Simulation summary

Formula  Symmetry  Method  Result
Cd2P2Se6  P-31c  r2SCAN+rVV10  unit cell volume 498.4 Å³; number of formula units Z 2; volume per atom 24.92 Å³
AuGaBrI3  No. 1  optB88-vdW  unit cell volume (6 atoms) 226.6 Å³; volume per atom 37.77 Å³
V2RuIr  No. 139  DFT (PBE)  unit cell volume (Z = 2) 110.4 Å³; volume per atom 13.80 Å³
BaCuP  No. 198  r2SCAN+rVV10  unit-cell volume (Z = 4) 271.8 Å³
Cs2KIrO6  No. 225  MACE-MPA-0 (machine-learned potential)  unit cell volume (40 atoms) 767.7 Å³; volume per atom 19.19 Å³
B2 MgY  -  DFT (PBE)  unit cell volume 54.91 Å³; number of atoms in the cell 2
Cd3MgSe4  No. 160  r2SCAN+rVV10  unit cell volume (hexagonal axes) 667.1 Å³; number of formula units Z 3; volume per atom 27.80 Å³
Fe2CoSn3  No. 65  r2SCAN meta-GGA  conventional cell volume (12 atoms) 219.0 Å³
Sr2Ta2O7  No. 227  r2SCAN meta-GGA  unit cell volume (88 atoms) 1205 Å³
ZnMnSi4O10  P4/ncc  r2SCAN+U  conventional cell volume (64 atoms) 783.4 Å³; volume per atom 12.24 Å³
Ta2VBi  P-3m1  r2SCAN+rVV10  conventional cell volume 1569 Å³; number of formula units Z 19
Sr2CuO2I2  I4/mmm  r2SCAN+U+rVV10  conventional cell volume 320.7 Å³; number of formula units Z 2; volume per atom 22.91 Å³
BaZn2AlSn  I4mm  r2SCAN meta-GGA  cell volume 241.2 Å³; number of atoms in the cell 10; volume per atom 24.12 Å³
Eu2C6S  P-3m1  r2SCAN meta-GGA  unit cell volume (Z = 1) 125.9 Å³
ZrTaB4  P6/mmm  r2SCAN meta-GGA  volume of the conventional unit cell (6 atoms) 57.90 Å³
LiBe2(BO3)F2  No. 155  r2SCAN meta-GGA  conventional cell volume (hexagonal axes) 250.6 Å³; number of formula units Z 3